DFT results

crystal & symmetry & method & r2SCAN electronic specific heat coefficient γ, including any spin-orbit correction [mJ/(mol K²)] & T$_c$ (anisotropic Eliashberg, r2SCAN, any SOC correction included) [K] & λ$_e$-ph & T$_c$ from the isotropic Eliashberg equations using r2SCAN with any SOC correction applied [K] & defect-free London length λ$_L$ calculated with r2SCAN, including the spin-orbit correction if any [nm] & ξ$_0$ (clean limit, r2SCAN + any SOC correction) [nm] \\
\hline
MgHf$_3$N (magnesium hafnium nitride) & Cmcm & Eliashberg theory (on r2SCAN's linear response, with PBEsol's spin-orbit correction) & 8.24 & 0.3 & 0.38 & 0.2 & 76 & 1764 \\